Crystal & Space group & Theory & Result \\
\hline
In₂SrBaCl₆ & R3, #146 & r²SCAN+rVV10 & DOS-weighted average of E − E_VBM over occupied Cl 3p states -2.62 eV \\
IrHgTlCl₆ & P312, #149 & r²SCAN+rVV10 & DOS-weighted average of E − E_VBM over occupied Ir 5d states -2.37 eV; Cl 3p orbital occupancy per atom 5.4; DOS-weighted average of E − E_VBM over occupied Cl 3p states -3.18 eV \\
NpRb₂Br₂Cl₄ & I4/mmm, #139 & r²SCAN+U & DOS-weighted average of E − E_VBM over occupied Br 4p states -1.12 eV; Cl 3p orbital occupancy per atom 5.4; DOS-weighted average of E − E_VBM over occupied Cl 3p states -1.68 eV \\
KNaGe2Cl6 & C2/c & r²SCAN+rVV10 & DOS-weighted average of E − E_VBM over occupied Cl 3p states -2.30 eV \\
KZnPuS3 & Cmcm & r²SCAN+rVV10 & DOS-weighted average of E − E_VBM over occupied Pu 5f states -0.72 eV; S 3p orbital occupancy per atom 4.8; DOS-weighted average of E − E_VBM over occupied S 3p states -3.16 eV \\
Cu₂Bi₅Rb₃S₁₀ & Pnnm, #58 & r²SCAN+rVV10 & DOS-weighted average of E − E_VBM over occupied Cu 3d states -1.50 eV; S 3p orbital occupancy per atom 4.8; DOS-weighted average of E − E_VBM over occupied S 3p states -2.97 eV \\
HgTlRbBr₄ & P2₁/m, #11 & r²SCAN+rVV10 & DOS-weighted average of E − E_VBM over occupied Hg 5d states -5.64 eV; Br 4p orbital occupancy per atom 5.5; DOS-weighted average of E − E_VBM over occupied Br 4p states -1.24 eV \\
VInCs₂I₆ & C2/m, #12 & r²SCAN+U+rVV10 & DOS-weighted average of E − E_VBM over occupied V 3d states -2.21 eV; I 5p orbital occupancy per atom 5.4; DOS-weighted average of E − E_VBM over occupied I 5p states -2.25 eV \\
PuK₂CsBr₆ & P2₁/c, #14 & r²SCAN+U & DOS-weighted average of E − E_VBM over occupied Pu 5f states -0.57 eV; Br 4p orbital occupancy per atom 5.5; DOS-weighted average of E − E_VBM over occupied Br 4p states -1.91 eV \\
Au₂GeS₃ & Cmc2₁, #36 & r²SCAN+rVV10 & DOS-weighted average of E − E_VBM over occupied S 3p states -3.87 eV \\
Gd2ICl5 & Pm & r²SCAN+rVV10 & DOS-weighted average of E − E_VBM over occupied Cl 3p states -2.67 eV \\
ordered TlI₀.₄Cl₀.₆ & C2/m, #12 & r²SCAN+rVV10 & DOS-weighted average of E − E_VBM over occupied Cl 3p states -2.45 eV \\
NpLiRbBr₅ & C2/c, #15 & r²SCAN+U & DOS-weighted average of E − E_VBM over occupied Br 4p states -2.31 eV \\
HoTeI & Pmmn, #59 & r²SCAN+rVV10 & DOS-weighted average of E − E_VBM over occupied I 5p states -2.26 eV \\
Ba3PbBi6Se13 & P21/m & r²SCAN+rVV10 & DOS-weighted average of E − E_VBM over occupied Bi 6s states -10.34 eV; Bi 6p orbital occupancy per atom 2.3; Se 4p orbital occupancy per atom 4.8; DOS-weighted average of E − E_VBM over occupied Se 4p states -2.07 eV \\
AgMgUS4 & Imma & DFT (r2SCAN) & DOS-weighted average of E − E_VBM over occupied S 3p states -2.28 eV \\